Computed values

At the r²SCAN+U level, Sr2FeCrO6 (I4mm) shows a cell volume of 232.6 Å³ and a number of formula units Z of 2.

According to SevenNet-l3i5 (machine-learned potential), Cd3S2Se (Cm) has a cell volume (24 atoms) of 658.8 Å³ and a volume per atom of 27.45 Å³.